{"compound": "La₂PdZn₃Al₄", "space_group": "P4̄m2", "method": "r²SCAN", "E_hull [meV/atom]": 36, "cohesive energy [eV/atom]": 3.65, "Fermi-level density of states [per eV per atom]": 0.41, "unenhanced Sommerfeld coefficient γ [mJ/(mol K²)]": 9.6, "theoretical density [g/cm^3]": 5.75}
{"compound": "Pd8Au2Ge", "space_group": "C2/m", "method": "r²SCAN", "E_hull [meV/atom]": 25, "cohesive energy [eV/atom]": 4.14, "Fermi-level density of states [per eV per atom]": 0.60, "unenhanced Sommerfeld coefficient γ [mJ/(mol K²)]": 15.6, "theoretical density [g/cm^3]": 12.91, "energy of formation including the spin-orbit interaction [eV/atom]": -0.187}
{"compound": "BaCaPd₂In₂", "space_group": "P3̄m1", "method": "r²SCAN", "E_hull [meV/atom]": 49, "cohesive energy [eV/atom]": 3.53, "Fermi-level density of states [per eV per atom]": 0.64, "unenhanced Sommerfeld coefficient γ [mJ/(mol K²)]": 9.12, "theoretical density [g/cm^3]": 6.47}
{"compound": "Mo₂Mn₄Zn₃C₃", "space_group": "C2/c", "method": "r²SCAN", "E_hull [meV/atom]": 54, "cohesive energy [eV/atom]": 4.36, "Fermi-level density of states [per eV per atom]": 0.14, "unenhanced Sommerfeld coefficient γ [mJ/(mol K²)]": 4.0, "theoretical density [g/cm^3]": 7.44}